Within DFT-r2SCAN, Ba₂Pd₆GaSn (C2/m, monoclinic) is found to have a real relative permittivity (n² − k²) at 633 nm of 3.2 and an imaginary part of the dielectric constant at a wavelength of 633 nm of 18.
La₂SnAs (Cmcm, orthorhombic) was studied in r²SCAN+rVV10, where its Sn-site Vzz equals -19.6 ×10²¹ V/m², its tin electric field gradient (EFG) asymmetry parameter equals 0.01, its As-site Vzz equals -5.02 ×10²¹ V/m², its arsenic electric field gradient (EFG) asymmetry parameter equals 0.06, its As quadrupolar coupling constant CQ (absolute value) equals 37.7 MHz and its position of the highest-frequency peak in the arsenic NQR spectrum equals 18.9 MHz.